DFT results

- monoclinic TaSnPtS6 in #8, atomically thin sheet, 1 layer: rVV10 formation enthalpy -0.56 eV/atom
- Mn4SiO4(TeO3)Br2 in P21/m: r²SCAN+U+rVV10 electron effective mass at 3° from the a axis 7.6 m₀, electron effective mass along the b axis 12 m₀, electron effective mass at 3° from c* 28 m₀
- Mg6TaO8 in Cmme, gap: G0W0, wavelength: 589, thickness: 500: r²SCAN with independent particles and G0W0's gap linear absorption coefficient at a wavelength of 589 nm 0.00 per μm, maximum theoretical power conversion efficiency (PCE) of a solar absorber layer 500 nm thick 3.0 %, ε∞ (IPA) 3.34
- monoclinic Na2ZrTeS2 in #12: r2SCAN meta-GGA calculated smallest valence-to-conduction band separation at the same k-point 1.54 eV, calculated band gap in the presence of spin-orbit coupling 1.15 eV
- cubic nickel arsenic sulfide (NiAsS) in #198, (1 1 0) facet, outermost layer S, subsurface Ni2AsS: r2SCAN meta-GGA γ_surf 0.98 J/m2
- monoclinic Sc2V3Si4 in #14: r2SCAN meta-GGA V/N 14.8 Å3/atom
- ScI2Cl in C2/m: r²SCAN+rVV10 valence-band density-of-states effective mass 0.96 m₀, effective density of states for holes at T = 300 K 2.4e+19 per cm³, valence-band separation Ev1 − Ev2 0.45 eV
- MoNiRu2 in P4/mmm: r2SCAN meta-GGA resistivity–mean free path product along the worst axis 9.85 ×10⁻¹⁶ Ω m²
- (1 0 0)-oriented tetragonal Li2SrGeSe4 surface in #121: r²SCAN+rVV10 γ_surf 0.52 J/m2
- Zn5S3Te2 in Imm2: DFT-LDA calculated band gap Eg 0.62 eV
- orthorhombic Ca3SeS2 in #71: r2SCAN meta-GGA r²SCAN bandgap excluding SOC 2.63 eV
- rhombohedral ZnIn2TiO6 in #146: r2SCAN meta-GGA elastic constant C15 4.6 GPa
- orthorhombic BaCo10As6 in #62: r2SCAN meta-GGA average atomic basin volume of barium from Bader analysis 24.6 Å3, average atomic basin volume of cobalt from Bader analysis 11.6 Å3, average atomic basin volume of arsenic from Bader analysis 18.1 Å3
- triclinic Li5Cr2N5 in #2: r2SCAN meta-GGA per-atom electron population of the occupied Cr(3d) states 4.3, DOS-weighted average of E − EF over occupied Cr 3d states -4.34 eV, per-atom electron population of the occupied N(2p) states 4.3, DOS-weighted average of E − EF over occupied N 2p states -3.97 eV
- rhombohedral NiCr3O6 in #166: r²SCAN+U density ρ 4.90 g cm⁻³, energy above the convex hull of competing phases 240 meV per atom, DOS(EF) 0.24 per eV per atom
- gallium nitride (GaN), B_Ga–Li_Ga center: r2SCAN meta-GGA ε(-/0) − Ev 0.23 eV, ε(2-/-) − Ev 0.88 eV
- (1 0 0)-oriented orthorhombic Sr2Si5N8 surface in #31, outermost layer half a plane of Si2N4, subsurface Sr2Si3N4: r2SCAN meta-GGA offset of occupied surface levels above the VB edge 0.12 eV, lowest empty surface level below the bottom of the conduction band 0.91 eV, half the trace of the surface stress tensor (tensile positive) -0.5 N/m
- Ca3IrO6 in R-3, O 1s core level: HSE06 hybrid DFT binding energy below the valence band edge 526.38 eV
- tetragonal Sr3Ga2O6 in #139: HSE06 hybrid DFT calculated minimum direct band gap 3.559 eV
- tetragonal Ba3FeSbO7 in #107: r²SCAN+U DOS effective mass md* of the conduction band 0.81 m₀, NC (300 K) 1.8e+19 per cm³, energy of the next same-spin conduction band above the lowest conduction band 0.96 eV, hole effective mass mp* 0.98 m₀, valence-band density-of-states effective mass 3.0 m₀, effective density of states for holes at T = 300 K 1.3e+20 per cm³
- Zn/InAlAs2(110) interface: r²SCAN with HSE06 band edges (remark: this method failed a lab check: a barrier's change between two contacts on one III–V crystal; this method failed a lab check: a barrier's change between two nitrides or other such compounds on Si or Ge) Schottky barrier to the conduction band 0.64 eV, Schottky barrier to the valence band 0.72 eV
- orthorhombic Ag2AuPS4 in #42, conduction electrons: HSE06 with spin–orbit coupling maximum PF/τ at 300 K 11 ×10¹⁰ W/(m K² s), maximum PF/τ at 600 K 29 ×10¹⁰ W/(m K² s), maximum PF/τ at 900 K 47 ×10¹⁰ W/(m K² s)
- orthorhombic Br3F in #36, at 6 GPa: HSE06+BSE binding energy E_bind of the lowest momentum-direct exciton 0.788 eV
- monoclinic PuBr2Cl6 in #15: HSE06 hybrid DFT calculated band gap Eg 1.57 eV
- Rb3HoTm2S6 in C2/m: r²SCAN+rVV10 shifted to the HSE06 gap refractive index extrapolated to infinite wavelength 2.15, optical permittivity ε_opt 4.61, refractive index n (λ = 589 nm) 2.24, Δn(λ → ∞) 0.079, birefringence at 589 nm 0.099, V-number 17
- MgCdSi2As4 in Ama2: r2SCAN meta-GGA density ρ 4.239 g cm⁻³, mean NN distance 2.401 Å, length of lattice vector a 8.275 Å, cell length b 8.319 Å, lattice constant c 11.21 Å
- a-Ge–Si–As–Se (16 at.% Ge, 7 at.% Si, 9 at.% As and 68 at.% Se): r²SCAN with HSE06's shift (remark: a learned potential made the glass; this method failed a lab check: Tauc gap, between like materials) calculated Tauc optical gap 1.85 eV
- triclinic MgMn4Ta4Nb4O24 in #1: HSE06 hybrid DFT magnitude of the largest Mn magnetic moment within atomic spheres 4.24 μ_B
- tetragonal ReGaGe in #107: HSE06 hybrid DFT calculated band gap Eg 0.43 eV
- delta-aluminum hydroxide, conduction electrons: r²SCAN with spin–orbit coupling thermopower S with 1e+18 carriers/cm³ at 600 K -475 uV/K, thermopower S with 1e+19 carriers/cm³ at 600 K -280 uV/K, thermopower S with 1e+20 carriers/cm³ at 600 K -111 uV/K
- CaPt(BO3)2 in R-3: r²SCAN shifted to the HSE06 gap refractive index extrapolated to infinite wavelength 2.00, optical permittivity ε_opt 4.01, refractive index n (λ = 589 nm) 2.06, Δn(λ → ∞) 0.186, birefringence at 589 nm 0.215, V-number 24
- orthorhombic MoCrRh4 in #38: r2SCAN meta-GGA shear modulus 121 GPa, elastic modulus (E) 312 GPa, ν 0.29, density ρ 11.2 g cm⁻³, bulk modulus under hydrostatic loading 248 GPa, universal anisotropy index (5G_V/GR + KV/KR − 6) 0.14